## ScIn3O6 (Cm)
GGA-PBEsol results
unit cell volume (Z = 2): 255.2 Å³
volume per atom: 12.76 Å³

## α-TiAu
BLYP results
conventional cell volume: 72.32 Å³
number of formula units Z: 2

## Au6SnSb2 (Fdd2)
r²SCAN results
unit cell volume: 1578 Å³
number of formula units Z: 8

## Ca2Ni6P5 (Pmmn)
r²SCAN results
conventional cell volume (26 atoms): 403.3 Å³

## AgBi3S6 (P-1)
HSE03 results
cell volume V: 248.0 Å³
number of formula units Z: 1
volume per atom: 24.80 Å³

## Ru5PdSi4 (P4/mmm)
GGA-PBEsol results
unit-cell volume (10 atoms): 126.9 Å³
volume per atom: 12.69 Å³

## CaPt2Au4 (I4/mmm)
r2SCAN-L results
cell volume (14 atoms): 266.7 Å³

## LaAu2InO4 (P-3)
r²SCAN results
conventional cell volume: 770.9 Å³
number of formula units Z: 6

## ω-Zr (P6/mmm)
GGA-PBEsol results
volume of the conventional unit cell: 66.59 Å³
number of atoms in the cell: 3
volume per atom: 22.20 Å³

## Ti4NiH5 (Cmc21)
r²SCAN results
unit cell volume (40 atoms): 361.6 Å³

## Ni2Ga2Ge (C2/m)
SevenNet-0 (machine-learned potential) results
cell volume: 142.1 Å³
number of formula units Z: 2

## Mg2Zn3Se4Te (Cm)
GGA-PBEsol results
unit cell volume (20 atoms): 500.9 Å³
volume per atom: 25.05 Å³

## MnCo3 (Fm-3m)
r²SCAN results
unit cell volume (Z = 4): 184.2 Å³

## K2NaFe2F7 (Ccce)
PBE+U results
volume of the conventional unit cell: 733.4 Å³
number of atoms in the cell: 48
volume per atom: 15.28 Å³

## Cu3Al (I4/mmm)
GGA-PBEsol results
volume of the conventional unit cell (8 atoms): 95.62 Å³
volume per atom: 11.95 Å³

## W3RhP2 (R-3m)
r2SCAN+rVV10 results
unit cell volume (hexagonal axes): 269.8 Å³
number of atoms in the cell: 18